Crystal  Symmetry  Theory  Result  measured
A15 V3Sb  Pm-3n  DFT-LDA  D_calc 8.11 g cm⁻³; D(E_F) 0.45 per eV per atom  -
CuORb  I4/mmm  r²SCAN+rVV10  D_calc 4.30 g cm⁻³; ΔE vs. competing phases -55 meV per atom; E_coh 3.68 eV per atom  -
CaDyO6V2  P1  r²SCAN+U  D_calc 6.06 g cm⁻³; ΔE vs. competing phases -6 meV per atom  -
Hg4LiPo5  I-4  r²SCAN+rVV10  D_calc 8.48 g cm⁻³; E_coh 1.79 eV per atom; D(E_F) 0.377 per eV per atom  -
CoO6SnSr2  R-3  r²SCAN+rVV10  D_calc 6.30 g cm⁻³; E_coh 5.19 eV per atom  -
Cl4V  P2/c  r²SCAN+rVV10  D_calc 2.72 g cm⁻³; ΔE vs. competing phases -19 meV per atom; E_coh 3.50 eV per atom  -
AuCa3N  Pm-3m  r²SCAN+rVV10  D_calc 5.02 g cm⁻³; ΔE vs. competing phases 31 meV per atom; E_coh 3.90 eV per atom; D(E_F) 0.48 per eV per atom  -
AuGeAs  C2  r2SCAN meta-GGA  D_calc 8.76 g cm⁻³; E_coh 3.49 eV per atom  -
CdO6Sb2  P-31m  r2SCAN meta-GGA  D_calc 6.49 g cm⁻³; ΔE vs. competing phases -47 meV per atom; E_coh 4.12 eV per atom  -
BaNa2Sn  Pmmn  DFT (PBE)  D_calc 3.44 g cm⁻³; E_coh 2.15 eV per atom; D(E_F) 0.04 per eV per atom  -
BHf3N  P2_1/m  r2SCAN meta-GGA  D_calc 12.89 g cm⁻³; E_coh 7.19 eV per atom; D(E_F) 0.525 per eV per atom  -
Cd2CsHg2Y  P-3m1  r2SCAN meta-GGA  D_calc 7.31 g cm⁻³; ΔE vs. competing phases 38 meV per atom; E_coh 1.63 eV per atom; D(E_F) 0.54 per eV per atom  -
F12Fe3Li4  P1  r²SCAN+U  D_calc 3.37 g cm⁻³  -
B6Ta2Ti  P6/mmm  r2SCAN meta-GGA  D_calc 9.82 g cm⁻³; D(E_F) 0.24 per eV per atom  -
V2ReN2  I4/mmm  r2SCAN meta-GGA  D_calc 10.69 g cm⁻³; ΔE vs. competing phases 156 meV per atom; E_coh 6.22 eV per atom; D(E_F) 0.42 per eV per atom  -
Ni4Ti3  R-3  DFT (PBE)  D_calc 6.80 g cm⁻³; ΔE vs. competing phases 10 meV per atom; E_coh 5.40 eV per atom; D(E_F) 0.73 per eV per atom  -
Li3MgSn4  Im-3m  r2SCAN meta-GGA  D_calc 5.07 g cm⁻³; ΔE vs. competing phases 60 meV per atom; E_coh 2.65 eV per atom; D(E_F) 0.30 per eV per atom  -
BiMnAsO6  P312  r²SCAN+U  D_calc 6.82 g cm⁻³; ΔE vs. competing phases -6 meV per atom  -
perovskite SrHfS3  Pnma  r²SCAN+D3  D_calc 5.24 g cm⁻³; ΔE vs. competing phases -32 meV per atom  -
BrIMg  I4_122  r2SCAN meta-GGA  D_calc 2.93 g cm⁻³; ΔE vs. competing phases 102 meV per atom; E_coh 2.80 eV per atom  -
AsCa2La3Sb3  P6_3/mcm  r2SCAN meta-GGA  D_calc 5.61 g cm⁻³; ΔE vs. competing phases 63 meV per atom; E_coh 4.33 eV per atom; D(E_F) 0.74 per eV per atom  -
Br3CsTl  Fm-3m  r²SCAN+rVV10  D_calc 4.97 g cm⁻³; ΔE vs. competing phases 23 meV per atom; E_coh 2.79 eV per atom  -
Cl2Cs2I2Pb  I4/mmm  r2SCAN meta-GGA  D_calc 4.25 g cm⁻³; ΔE vs. competing phases -13 meV per atom  -
Cs2F6Ti  Fm-3m  r2SCAN meta-GGA  D_calc 3.85 g cm⁻³; ΔE vs. competing phases 7 meV per atom; E_coh 4.80 eV per atom  Cs2F6Ti (P-3m1): density 4.1 g/cm³